1. CuZnP4O12 (C2/c): r2SCAN unit cell volume (Z = 4) 843.1 Å³
2. dhcp Al: PBE conventional cell volume 66.02 Å³, number of atoms in the cell 4
3. wurtzite GaP: r2SCAN+D4 unit cell volume (4 atoms) 80.01 Å³, volume per atom 20.00 Å³
4. BaPbW2O6 (Fm-3m, #225): PBEsol unit cell volume 512.4 Å³, number of atoms in the cell 40
5. LaYTa2O8 (P2, #3): LDA volume of the conventional unit cell 150.0 Å³, number of formula units Z 1, volume per atom 12.50 Å³
6. HfTa3O6 (R-3, #148): r2SCAN conventional cell volume (hexagonal axes, 60 atoms) 833.3 Å³
7. CoC6N6H3 (P-31m, #162): PBEsol cell volume 199.8 Å³, number of formula units Z 1
8. SiGe11 (C222, #21): r2SCAN volume of the conventional unit cell (24 atoms) 541.6 Å³
9. arsenopyrite-type FeSbS: r2SCAN+rVV10 conventional cell volume (12 atoms) 195.5 Å³
10. BePtS2 (P42/mmc, #131): r2SCAN unit cell volume (Z = 2) 132.4 Å³
11. In3GaPAs3 (R3m, #160): MACE-MPA-0 (machine-learned potential) volume of the unit cell (hexagonal axes, 24 atoms) 662.1 Å³
12. Ga2SbTeSe3 (Cm, #8): HSE06 cell volume V 392.8 Å³, number of atoms in the cell 14, volume per atom 28.05 Å³
13. Ni12In3Sn (P4/mmm, #123): HSE06 (remark: doubtful) unit cell volume 206.7 Å³, number of formula units Z 1, volume per atom 12.92 Å³
14. pyrochlore Y2Ge2O7 (Fd-3m): MACE-MPA-0 (machine-learned potential) unit cell volume (88 atoms) 1011 Å³, volume per atom 11.48 Å³
15. LuYAl2O6 (Pmc21, #26): PBE cell volume V (Z = 2) 206.6 Å³
16. La2Sc2BiSb (I4mm, #107): r2SCAN+rVV10 unit-cell volume (Z = 2) 351.4 Å³
17. rock-salt ZnO (Fm-3m, #225): r2SCAN cell volume (Z = 4) 77.76 Å³, volume per atom 9.720 Å³
18. HfInGa2 (Cmcm, #63): r2SCAN cell volume V (Z = 8) 607.4 Å³, volume per atom 18.98 Å³
19. Te3SeO8 (P-1, #2): r2SCAN+D4 unit cell volume 353.0 Å³, number of formula units Z 2
20. LaRhGa (P4/nmm, #129): r2SCAN cell volume V 135.0 Å³, number of formula units Z 2, volume per atom 22.50 Å³
21. Cu3Ni (P-6m2, #187): PET-OMAD-S (machine-learned potential) unit cell volume 44.11 Å³, number of formula units Z 1
22. ZnS (P3m1): PBE volume of the unit cell 323.0 Å³, number of atoms in the cell 16
23. GaAlP2 (P-4m2): LDA unit cell volume 79.46 Å³, number of formula units Z 1
24. MnSe (I-4m2): LDA+U unit cell volume (Z = 2) 98.20 Å³
25. BaSrMgAs2 (Cmc21, #36): LDA unit-cell volume (Z = 4) 579.8 Å³, volume per atom 28.99 Å³
26. K2AgSbS3 (Cm): HSE06 cell volume V 421.8 Å³, number of atoms in the cell 14
27. CuIn (Pm-3m, #221): AM05 cell volume V 33.83 Å³, number of atoms in the cell 2, volume per atom 16.92 Å³
28. Co2Al3 (P-3m1, #164): r2SCAN unit cell volume (5 atoms) 66.58 Å³
29. MoP2 (Cmc21, #36): r2SCAN unit cell volume 177.1 Å³, number of formula units Z 4
30. AlSeCl7 (R3m, #160): r2SCAN+D4 volume of the conventional unit cell (hexagonal axes) 826.5 Å³, number of atoms in the cell 27
31. ordered Sc0.5Al0.5N (R-3m, #166): rev-vdW-DF2 cell volume V (hexagonal axes, 12 atoms) 118.8 Å³
32. Ga2STe2 (I41md): MS-PBEl volume of the conventional unit cell 702.2 Å³, number of formula units Z 4